Simulation summary

[PBEsol] Al3N6Sc2Y [P3m1, no. 156]: lowest optical phonon at the zone centre (negative if imaginary) = 103.8 cm⁻¹, mean linear thermal expansion coefficient at 300 K = 9.089 10⁻⁶/K, mean Grüneisen parameter at 300 K = 1.963, heat capacity at constant pressure at 300 K = 227.4 J/(mol K), entropy at 298.15 K = 191.3 J/(mol K)
[r²SCAN] A15 GaNb3: energy above hull = 45 meV/atom, cohesive energy = 5.77 eV/atom, states at Fermi level = 1.55 per eV per atom, unenhanced Sommerfeld coefficient = 14.56 mJ/(mol K²), density = 8.41 g/cm³; vs lab value: Sommerfeld coefficient 46 mJ/(mol K²) (A15)
[r²SCAN] AuSnSr [P-6m2, no. 187]: energy above hull = 21 meV/atom, cohesive energy = 3.62 eV/atom, states at Fermi level = 0.30 per eV per atom, unenhanced Sommerfeld coefficient = 2.16 mJ/(mol K²), density = 8.19 g/cm³, formation energy with spin-orbit coupling = -0.801 eV/atom
[r²SCAN+rVV10] MgMnSe2 [P-4m2]: vibrational entropy (50 K) = 19.6 J/(mol K), vibrational entropy (100 K) = 51.6 J/(mol K), vibrational entropy (200 K) = 103.2 J/(mol K), vibrational entropy (298 K) = 139.2 J/(mol K), vibrational entropy (600 K) = 206.4 J/(mol K), vibrational entropy (1000 K) = 256.8 J/(mol K)